Computed values

V3W (space group Fm-3m) by r²SCAN => nearest neighbours (V–V) 2.63 Å, nearest neighbours (V–W) 2.63 Å
VMnFe2 (space group F-43m) by r²SCAN => nearest neighbours (Mn–Fe) 2.52 Å, nearest neighbours (V–Fe) 2.52 Å, nearest neighbours (V–Mn) 2.52 Å
La5AuZn2 (space group I4/mcm) by r²SCAN => nearest neighbours (Zn–Zn) 2.50 Å, nearest neighbours (La–Zn) 3.07 Å, nearest neighbours (La–Au) 3.25 Å
CaTi2O5 (space group Pbam) by r²SCAN => nearest neighbours (Ti–O) 1.81 Å, nearest neighbours (Ca–O) 2.38 Å
Sc2Zn17 (space group R-3m) by r²SCAN => nearest neighbours (Zn–Zn) 2.47 Å, nearest neighbours (Sc–Zn) 2.98 Å
Hf3Mn8In (space group P3m1) by r²SCAN => nearest neighbours (Mn–Mn) 2.51 Å, nearest neighbours (Hf–Mn) 2.95 Å, nearest neighbours (Hf–Hf) 2.96 Å, nearest neighbours (Mn–In) 2.98 Å
TiNb2Zn (space group P4mm) by r²SCAN => nearest neighbours (Nb–Nb) 2.78 Å, nearest neighbours (Ti–Zn) 2.78 Å
Pr2Co12P7 (space group P-6) by r²SCAN => nearest neighbours (Co–P) 2.11 Å, nearest neighbours (Pr–P) 2.89 Å
TlNbF6 (space group Fm-3m) by r²SCAN => nearest neighbours (Nb–F) 1.91 Å, nearest neighbours (Tl–F) 2.81 Å
CsK2As (space group Fm-3m) by r²SCAN+rVV10 => nearest neighbours (Cs–K) 3.54 Å, nearest neighbours (K–As) 3.54 Å
δ-cadmium(II) iodate by r²SCAN+rVV10 => nearest neighbours (I–O) 1.82 Å, nearest neighbours (Cd–O) 2.27 Å
Na2BaSr2Sn2 (space group R-3m) by r²SCAN => nearest neighbours (Na–Sn) 3.20 Å, nearest neighbours (Sr–Sn) 3.48 Å, nearest neighbours (Na–Ba) 3.75 Å
V5AlC2 (space group Immm) by r²SCAN => nearest neighbours (V–C) 2.08 Å, nearest neighbours (V–Al) 2.67 Å
CaPd2P (space group Pnma) by r²SCAN => nearest neighbours (Pd–P) 2.43 Å, nearest neighbours (Ca–P) 2.91 Å
Ti5GaAs2 (space group I4/mcm) by r²SCAN => nearest neighbours (Ga–Ga) 2.54 Å, nearest neighbours (Ti–Ti) 2.54 Å, nearest neighbours (Ti–As) 2.59 Å
EuZnH4 (space group Pnma) by r²SCAN => nearest neighbours (Zn–H) 1.61 Å, nearest neighbours (Eu–H) 2.38 Å
Ba3MgRu2O9 (space group P-3m1) by r²SCAN => nearest neighbours (Ru–O) 1.91 Å, nearest neighbours (Mg–O) 2.10 Å, nearest neighbours (Ba–O) 2.84 Å
HfTi4Ni (space group P4/mmm) by r²SCAN => nearest neighbours (Ti–Ni) 2.60 Å, nearest neighbours (Ti–Ti) 2.82 Å, nearest neighbours (Hf–Hf) 2.98 Å
MgIn2SnAs4 (space group I-42m) by r²SCAN+rVV10 => nearest neighbours (Mg–As) 2.60 Å, nearest neighbours (Sn–As) 2.61 Å, nearest neighbours (In–As) 2.64 Å
YbHgO2 (space group R-3m) by r²SCAN => nearest neighbours (Yb–O) 2.25 Å, nearest neighbours (Hg–O) 2.27 Å
Y4GeCBi (space group Cmcm) by r²SCAN => nearest neighbours (Y–C) 2.39 Å, nearest neighbours (Y–Ge) 3.05 Å, nearest neighbours (Y–Bi) 3.09 Å
InTe (space group P-6m2) by r²SCAN+rVV10 => nearest neighbours (In–In) 2.78 Å, nearest neighbours (In–Te) 2.85 Å
Pd3Au2In2 (space group R-3m) by r²SCAN => nearest neighbours (Pd–In) 2.65 Å, nearest neighbours (Pd–Au) 2.78 Å
Hg(AsF6)Cl (space group C2) by r²SCAN => nearest neighbours (As–F) 1.71 Å, nearest neighbours (Hg–Cl) 2.43 Å